Simulation summary

BaAlGe (P-6m2)
functional: r2SCAN meta-GGA
width of the hyperbolic frequency range: 0.15 eV
interband ε_2 averaged over 800–2500 nm: 7.3

orthorhombic CaNi2Zn10 (Fmmm, #69)
functional: r2SCAN meta-GGA
width of the hyperbolic frequency range: 0.00 eV
interband ε_2 averaged over 800–2500 nm: 52

hexagonal Y2Pd3Al (P6_3/mmc, #194)
functional: r2SCAN meta-GGA
width of the hyperbolic frequency range: 0.00 eV
interband ε_2 averaged over 800–2500 nm: 32

orthorhombic La2Pd2In (Immm, #71)
functional: r2SCAN meta-GGA
width of the hyperbolic frequency range: 0.00 eV
interband ε_2 averaged over 800–2500 nm: 35